Calculated properties

crystal & symmetry & method & result \\
\hline
nickel vanadium oxide (NiV2O6) & C2/c & DFT-HSE06 & unit cell volume (36 atoms) 474.5 Å³ \\
barium titanium fluoride (BaTiF6) & Fm-3m & DFT-PBEsol & cell volume (32 atoms) 700.7 Å³; volume per atom 21.90 Å³ \\
indium gallium selenide (In5GaSe6) & Cm & r²SCAN+D3(BJ) & volume of the unit cell 688.8 Å³; number of atoms in the cell 24 \\
L12 Pd3Sn & Pm-3m & PET-OMAD-S (machine-learned potential) & cell volume V 62.67 Å³; number of atoms in the cell 4; volume per atom 15.67 Å³ \\